DFT results

| Crystal | Space group | Method | Result |
|---|---|---|---|
| monoclinic ScGaSb₂SeTe₅ | No. 6 | PBE | conventional cell volume (Z = 1) 343.0 Å³ |
| tetragonal perovskite HfSrO₃ | - | PET-OMAD-S+D3(BJ) (machine-learned potential) | conventional cell volume (Z = 4) 263.6 Å³; volume per atom 13.18 Å³ |